Simulation summary

| Formula | Space group | Method | Cell volume [Å³] | Number of atoms in the cell |
|---|---|---|---|---|
| Br2 Cd1 H2 S1 | Cmc21, #36 | r²SCAN+rVV10 | 513.4 | 24 |